Computed values

When Al₅Ni₂Y (Immm, no. 71) is calculated with r²SCAN, the volume of the unit cell (16 atoms) is 258.2 Å³.

We ran r2SCAN+U on GaMn₂O₆Zn (P1, no. 1) and found that its volume of the unit cell (10 atoms) is 98.50 Å³ and its volume per atom is 9.850 Å³.

When CaTiGeO5 (P21/c) is calculated with HSE06, the volume of the unit cell (32 atoms) is 389.8 Å³.

We ran SevenNet-0 (machine-learned potential) on MgZn5S6 (R3) and found that its volume of the unit cell (hexagonal axes, 36 atoms) is 746.2 Å³.

When marcasite-type iron diselenide (Pnnm, no. 58) is calculated with r²SCAN, the volume of the unit cell (6 atoms) is 98.65 Å³.

We ran r2SCAN+U on AgFe2F8 (C2/m) and found that its volume of the unit cell (Z = 2) is 273.7 Å³.

We ran r2SCAN+rVV10 on KVMoO6 (Cm) and found that its volume of the unit cell (Z = 2) is 244.8 Å³ and its volume per atom is 13.60 Å³.

We ran r2SCAN+rVV10 on NbS₄Sn (P-6m2, no. 187) and found that its volume of the unit cell is 127.1 Å³ and its number of atoms in the cell is 6.

When S₂Se₄SnTi₂ (C2, no. 5) is calculated with rVV10, the volume of the unit cell is 420.5 Å³, the number of atoms in the cell is 18 and the volume per atom is 23.36 Å³.

We ran PBEsol on GaAlN2 (R-3m) and found that its volume of the unit cell (hexagonal axes) is 106.4 Å³, its number of atoms in the cell is 12 and its volume per atom is 8.864 Å³.

We ran r2SCAN+rVV10 on Cs3RuCl6 (C2/m) and found that its volume of the unit cell is 662.8 Å³ and its number of formula units Z is 2.

We ran r²SCAN on CeCoSi (Pnma, no. 62) and found that its volume of the unit cell is 202.1 Å³ and its number of atoms in the cell is 12.

We ran r2SCAN+U on FeLi₂O₄Ti (Cm, no. 8) and found that its volume of the unit cell (16 atoms) is 147.4 Å³ and its volume per atom is 9.210 Å³.

We ran MACE-MPA-0 (machine-learned potential) on rock-salt magnesium sulfide and found that its volume of the unit cell is 141.8 Å³, its number of atoms in the cell is 8 and its volume per atom is 17.73 Å³.

When MgNOSc (P4/mmm, no. 123) is calculated with HSEsol, the volume of the unit cell is 41.42 Å³, the number of formula units Z is 1 and the volume per atom is 10.35 Å³.

When BNi₆Sc₂ (Fm-3m, no. 225) is calculated with PET-OMat-S (machine-learned potential), the volume of the unit cell (36 atoms) is 432.4 Å³ and the volume per atom is 12.01 Å³.